| compound | symmetry | case | functional | result |
|---|---|---|---|---|
| MgNi2O3 | Immm | - | r2SCAN+rVV10 | W_ad on Mg(0001) (r²SCAN+rVV10) 1.67 J/m2; Mg(0001) interface energy σ_int from r2SCAN+rVV10 0.41 J/m2; r2SCAN+rVV10 wetting ratio with Mg(0001) 1.181 |
| Nb2Zn3Al3 | Pmmm | - | r2SCAN | NN Nb–Al separation 2.75 Å; NN Zn–Zn separation 2.75 Å; NN Zn–Al separation 2.77 Å |
| Ag4 Pt5(110) | I4/mmm, tetragonal | 12.0 Å film | HSE06 | theoretical bandgap energy 0.00 eV |
| Ag2 Be1 Ge1 Se4 | I-4, tetragonal | Sb-on-Ge substitution | r2SCAN with HSE06 band edges | PL FWHM (300 K, hole capture, initial charge 0) 0.29 eV |